At the PBEsol level, LiRhO2 (Fd-3m) shows a lowest zone-center optical phonon frequency (negative if imaginary) of 134.6 cm⁻¹.
At the WC level, wurtzite GaN (P63mc) (+2% biaxial strain in the (10-10) plane) shows a lowest zone-center optical phonon frequency (negative if imaginary) of 132.7 cm⁻¹.
According to PBEsol, Cr3WSb8 (P422) (-2.4% biaxial strain in the (110) plane) has a lowest zone-center optical phonon frequency (negative if imaginary) of 53.42 cm⁻¹.
According to r2SCAN, PbB2ZrS3O3 (P1, no. 1) has a lowest zone-center optical phonon frequency (negative if imaginary) of 55.66 cm⁻¹, an average high-frequency dielectric constant of 5.535 and a n_∞ (orientational average) of 2.353.
According to PBEsol, ordered MgS0.25Se0.75 (I-42m, no. 121) has a lowest zone-center optical phonon frequency (negative if imaginary) of 80.73 cm⁻¹, an average high-frequency dielectric constant of 4.617, a n_∞ (orientational average) of 2.149 and a refractive index difference n_e − n_o of 0.002.
According to PBEsol, CaInGe (P3m1, no. 156) has a lowest zone-center optical phonon frequency (negative if imaginary) of 111.0 cm⁻¹.
At the r²SCAN+D3(BJ) level, CoAsO4 (C2/m, no. 12) (at 2 GPa) shows a lowest zone-center optical phonon frequency (negative if imaginary) of 242.1 cm⁻¹.
According to BEEF-vdW, Hg2Zn3Se4Te (R3m, no. 160) has a lowest zone-center optical phonon frequency (negative if imaginary) of 15.58 cm⁻¹.
According to PBEsol, Ga3PAsSb (Cm, no. 8) has a lowest zone-center optical phonon frequency (negative if imaginary) of 60.50 cm⁻¹, a κ_l,avg (300 K) of 20.68 W/(m·K) and a mean κ_lat of the monoisotopic crystal at T = 300 K of 21.15 W/(m·K).
According to PBEsol, KAlSiO4 (I-4, no. 82) (+3.6% (110) biaxial strain, out-of-plane dimension fixed) has a lowest zone-center optical phonon frequency (negative if imaginary) of 61.28 cm⁻¹, an average high-frequency dielectric constant of 2.328 and a n_∞ (orientational average) of 1.526. When unstrained KAlSiO4 (kalsilite, P63) is measured, the refractive index is 1.542 (at 589 nm).
According to r2SCAN, Sr4Mg2Sb3As (Cm, no. 8) has a lowest zone-center optical phonon frequency (negative if imaginary) of 58.29 cm⁻¹, an average high-frequency dielectric constant of 8.119 and a n_∞ (orientational average) of 2.849.
At the HISS level, KMgCuS2 (P2/c) (at 1.5 GPa) shows a lowest zone-center optical phonon frequency (negative if imaginary) of 57.29 cm⁻¹.
At the PET-MAD-S 1.6 (machine-learned potential) level, CsPbBiF6 (P312, no. 149) shows a lowest zone-center optical phonon frequency (negative if imaginary) of -80.09 cm⁻¹.
At the HSE06 level, PtNiCuAl3 (P4mm, no. 99) shows a lowest zone-center optical phonon frequency (negative if imaginary) of 91.32 cm⁻¹.
At the PBEsol level, 2H delafossite AgAlO2 (+2% uniaxial deformation along [0001]) shows a lowest zone-center optical phonon frequency (negative if imaginary) of 56.99 cm⁻¹, an average high-frequency dielectric constant of 6.049, a n_∞ (orientational average) of 2.460 and a refractive index difference n_e − n_o of -0.099.
At the PBEsol level, ordered Cd0.2Zn0.8Te (I-4m2, no. 119) shows a lowest zone-center optical phonon frequency (negative if imaginary) of 34.28 cm⁻¹, a κ_l,avg (300 K) of 7.182 W/(m·K), a κ_L perpendicular to c at 300 K of 8.112 W/(m·K) and a mean κ_lat of the monoisotopic crystal at T = 300 K of 7.357 W/(m·K).
At the r2SCAN level, K2CaH3F (Immm, no. 71) (-0.5% (001) biaxial strain) shows a lowest zone-center optical phonon frequency (negative if imaginary) of 72.28 cm⁻¹.
According to PBEsol, Sn2Pt2S7Te (Cm) (+1.8% shear strain between [001] and [010]) has a lowest zone-center optical phonon frequency (negative if imaginary) of 65.77 cm⁻¹.
At the PET-OMat-S (machine-learned potential) level, BaPd2Al (Pmmn, no. 59) shows a lowest zone-center optical phonon frequency (negative if imaginary) of 55.11 cm⁻¹.
According to PET-MAD-S 1.6 (machine-learned potential), Na2LiOCl (P4/mmm, no. 123) has a lowest zone-center optical phonon frequency (negative if imaginary) of 123.8 cm⁻¹.
According to HSE06, Na2TiTeO6 (R-3) has a lowest zone-center optical phonon frequency (negative if imaginary) of 72.62 cm⁻¹.
According to r²SCAN+rVV10, GeTe2 (P-3m1, no. 164) has a lowest zone-center optical phonon frequency (negative if imaginary) of 108.3 cm⁻¹.
At the Stillinger-Weber (force field) level, Cd4SSeTe2 (R3m, no. 160) (-1% (0001) biaxial strain) shows a lowest zone-center optical phonon frequency (negative if imaginary) of 41.67 cm⁻¹.
At the rVV10 level, Ga2Sb2SeSTe4 (P2/m) shows a lowest zone-center optical phonon frequency (negative if imaginary) of -89.30 cm⁻¹.